Simulation summary

We ran revPBE on AlRuO3 (space group Pm-3m) (remark: not the ground state; doubtful) and found that its magnetic moment is 4.89 μB per formula unit.
When MnHoPS (space group Pnma) is calculated with r2SCAN+rVV10 (remark: 4f moments left out), the total magnetic moment is 0.00 μB per formula unit.
When Mg6CsSe6Br (space group Imm2) is calculated with r2SCANh, the magnetic moment is 0.00 μB per formula unit.
When Ba4LiN2F3 (space group C2/m) is calculated with DFT-r2SCAN, the magnetic moment is 0.00 μB/formula unit.
When BiBO3 (space group R3c) is calculated with DFT-HSE06, the magnetic moment is 0.00 μB per formula unit.
When TiSn7O16 (space group R-3) is calculated with r2SCANh, the magnetic moment per formula unit is 0.00 μB.
We ran DFT-r2SCAN on Co4BaO8 (space group C2/m) and found that its total spin moment is 0.00 μB per formula unit.
When CuSrF4 (space group I4/mcm) is calculated with DFT-HSE06 (remark: other calculations of this phase find no net moment), the magnetic moment per formula unit is 1.00 μB.
When MnLiI4 (space group P2/m) is calculated with PBEsol+SOC, the net magnetic moment is 4.06 μB per formula unit.
When Y3Zn11 (space group Immm) is calculated with r2SCAN+rVV10, the magnetic moment is 0.00 μB per formula unit.
When Fe2CsF5 (space group I4/mmm) is calculated with r2SCAN+U, the magnetic moment per formula unit is 0.00 μB.
When MnSI (space group Pmmn) is calculated with r2SCAN+rVV10, the total magnetic moment per formula unit is 4.00 μ_B.
When FeVLiGe (space group F-43m) is calculated with DFT-r2SCAN, the magnetic moment is 0.00 μB per formula unit.
We ran r2SCAN+U on ludwigite-type Ni5SnO10B2 (space group Pnma) and found that its total magnetic moment per formula unit is 0.00 μB.
We ran DFT-r2SCAN on YTi2Ga2 (space group I4/mmm) and found that its net moment per formula unit is 0.00 μB.
When HfBeO3 (space group R-3c) is calculated with DFT-r2SCAN, the magnetic moment is 0.00 μB/formula unit.
When Cu2Ga2O5 (space group R3m) is calculated with DFT-r2SCAN (remark: another spin order may be lower), the net magnetic moment is 2.00 μB per formula unit.
We ran DFT-r2SCAN on Ga5ZnO8 (space group F-43m) and found that its net moment is 0.00 μB/formula unit.
We ran r2SCAN+U on NiTe2O5 (space group Pnma) and found that its net moment is 0.00 μB/formula unit.
When FeMnRb2H6 (space group P-3m1) is calculated with DFT-r2SCAN, the net magnetic moment is 5.0 μB per formula unit.
When La3As2Te (space group P-3m1) is calculated with DFT-r2SCAN, the total magnetic moment per formula unit is 0.00 μB.
When NiCo2Fe3 (space group P4/mmm) is calculated with LAK, the net magnetic moment is 13.62 μB per formula unit.
We ran DFT-PBE on Ba3Ti3O6(BO3)2 (space group P-62m) and found that its total spin moment is 0.00 μB/formula unit.
We ran r2SCAN+rVV10 on TiNaF5 (space group P21/c) and found that its total magnetic moment per formula unit is 0.00 μ_B.
When EuSrH2Br2 (space group P4mm) is calculated with DFT-r2SCAN, the magnetic moment per formula unit is 7.00 μB.
When KAuGe (space group P63/mmc) is calculated with DFT-PBE, the net magnetic moment is 0.00 μB per formula unit.
We ran DFT-r2SCAN on AlFe5Si4 (space group P4/mmm) and found that its magnetic moment is 0.00 μB per formula unit.
We ran DFT-r2SCAN on RuGaSr2O6 (space group P4/mcc) and found that its magnetic moment is 0.00 μB per formula unit.
We ran DFT-r2SCAN on NiCo8Rh2 (space group C2/m) (remark: another spin order may be lower) and found that its total magnetization is 17.74 μB per formula unit.
We ran DFT-r2SCAN on RhLaS3 (space group Cmcm) and found that its magnetic moment per formula unit is 0.00 μB.
We ran DFT-r2SCAN on BiGeTe3 (space group R-3) and found that its net moment per formula unit is 0.00 μB.
When Cd4MgTe5 (space group I-4m2) is calculated with r2SCAN+rVV10, the total magnetization is 0.00 μB per formula unit.